formula & symmetry & theory & nearest neighbours (Al–Al) [Å] & nearest neighbours (Ti–Al) [Å] & nearest neighbours (Sc–Al) [Å] \\
\hline
Al$_2$Ti$_2$Sc & P4/mbm, #127 & r2SCAN meta-GGA & 2.64 & 2.69 & 2.96 \\